DFT results

Q: What does r2SCAN give for Sc4AgAu2Zn (R-3m)?
A: The ρλ along the worst axis is 14.4 ×10⁻¹⁶ Ω m².

Q: What does r2SCAN give for VB3 (C2/m)?
A: The ρλ along the worst axis is 34.2 ×10⁻¹⁶ Ω m².

Task: estimate the r2SCAN result for CaMg2Cu4 (I4/mmm).
Answer: ρλ along the worst axis 14.5 ×10⁻¹⁶ Ω m²

Task: estimate the r2SCAN result for ScCo2Ga (P4/mmm).
Answer: ρλ along the worst axis 287 ×10⁻¹⁶ Ω m²

Task: estimate the r2SCAN result for BaCaLa (P4/nmm).
Answer: ρλ along the worst axis 157 ×10⁻¹⁶ Ω m²

Task: estimate the r2SCAN result for LaMnNiP2 (I-4m2).
Answer: ρλ along the worst axis 24.3 ×10⁻¹⁶ Ω m² and charge-current spin polarization P_j 95 %

Task: estimate the r2SCAN result for Ca3Ge2Si2 (C2/m).
Answer: ρλ along the worst axis 75.3 ×10⁻¹⁶ Ω m²

Task: estimate the r2SCAN result for ScNi15Al4 (P4/mmm).
Answer: ρλ along the worst axis 26.1 ×10⁻¹⁶ Ω m² and charge-current spin polarization P_j 1 %

Task: estimate the r2SCAN result for pentaniobium trisilicide (I4/mcm).
Answer: ρλ along the worst axis 23.5 ×10⁻¹⁶ Ω m²

Q: What does r2SCAN give for NaAgCl3 (R-3c)?
A: The ρλ along the worst axis is 31.5 ×10⁻¹⁶ Ω m².

Task: estimate the r2SCAN result for SrRhZn2 (Cmcm).
Answer: ρλ along the worst axis 33.6 ×10⁻¹⁶ Ω m²

Q: What does r2SCAN give for Ca5Al5Sn (P-6m2)?
A: The ρλ along the worst axis is 37.0 ×10⁻¹⁶ Ω m².